First-principles data

## Al₄GaPt₃Sr₂ (P4̄m2)
DFT (r2SCAN) results
electron occupation of the 5d subshell per platinum atom: 9.2
Pt 5d-band center vs. E_F (occupied states): -3.69 eV
electron occupation of the 4s subshell per gallium atom: 1.1
Ga 4s-band center vs. E_F (occupied states): -6.77 eV
electron occupation of the 4p subshell per gallium atom: 2.5
Ga 4p-band center vs. E_F (occupied states): -3.22 eV